Computed values

| Compound | Space group | Theory | Remark | Result |
|---|---|---|---|---|
| tetragonal K2CuNiF6 | I4/mmm | r2SCAN+U | - | conventional cell volume 261.8 Å³; number of atoms in the cell 20 |
| tetragonal TiSnO4 | I-4m2 | SCAN+rVV10 | - | conventional cell volume 150.9 Å³; number of formula units Z 2 |
| rhombohedral Hf3NbC2N2 | R-3m | r²SCAN | - | conventional cell volume (hexagonal axes) 281.8 Å³; number of formula units Z 3 |
| tetragonal Cr3Si4 | I4/mmm | r²SCAN | - | conventional cell volume (14 atoms) 162.3 Å³ |
| FrS2AtO8 | C2/m | r²SCAN | - | conventional cell volume 473.5 Å³; number of formula units Z 2 |
| Cs3MoF6 | Fm-3m | r2SCAN+U | - | conventional cell volume 908.8 Å³; number of formula units Z 4 |
| tetragonal MgGaAl | I4mm | rev-vdW-DF2 | - | conventional cell volume (6 atoms) 111.4 Å³ |
| rock-salt strontium telluride | - | LDA | - | conventional cell volume 277.9 Å³; number of formula units Z 4 |
| TiNb2CN2 | I4mm | PBE | - | conventional cell volume 127.4 Å³; number of formula units Z 2 |
| monoclinic Mg(ClO4)2 (magnesium perchlorate) | P2_1/c | r²SCAN | - | conventional cell volume (Z = 2) 282.9 Å³; volume per atom 12.86 Å³ |
| trigonal MnSe (manganese(II) selenide) | P-3m1 | rev-vdW-DF2 | not the ground state | conventional cell volume 79.11 Å³; number of atoms in the cell 4 |
| Co3Al2Si | P4/mmm | r²SCAN | - | conventional cell volume (6 atoms) 66.09 Å³ |
| tetragonal MgSc2ZrN4 | I-42m | r²SCAN | - | conventional cell volume (16 atoms) 230.2 Å³ |
| tetragonal Zr2Pd2In | P4_2/mnm | PBE | - | conventional cell volume (Z = 4) 391.2 Å³; volume per atom 19.56 Å³ |
| tetragonal CaRh2GaGe | I4mm | LDA | - | conventional cell volume (Z = 2) 172.8 Å³; volume per atom 17.28 Å³ |
| Ti2Cu3 | C2/m | r²SCAN | - | conventional cell volume 136.5 Å³; number of atoms in the cell 10 |
| hcp ruthenium metal | - | WC | - | conventional cell volume 26.89 Å³; number of atoms in the cell 2; volume per atom 13.44 Å³ |
| trigonal Ga2InAsSb2 | P3m1 | PBEsol | - | conventional cell volume (Z = 1) 171.3 Å³ |
| monoclinic In2GaScN4 | Cm | PET-OMat-S (machine-learned potential) | - | conventional cell volume 233.7 Å³; number of formula units Z 2; volume per atom 14.60 Å³ |
| trigonal Ru3RhPt2 | P3m1 | PBEsol | - | conventional cell volume 83.79 Å³; number of atoms in the cell 6 |
| 3C-aluminum nitride | - | PBEsol | - | conventional cell volume 83.84 Å³; number of formula units Z 4 |
| LuNiSn | Pnma | PBE | - | conventional cell volume 233.9 Å³; number of formula units Z 4 |
| PuGa2 | P6/mmm | PBEsol | - | conventional cell volume (3 atoms) 58.06 Å³ |
| monoclinic Na2AgFeO3 | P2_1/c | PBE+U | - | conventional cell volume 423.1 Å³; number of formula units Z 4 |